r2SCAN run on Cr6AlSn (R-3, No. 148) finished: density of states at the Fermi level with spin-orbit coupling = 0.53 per eV per atom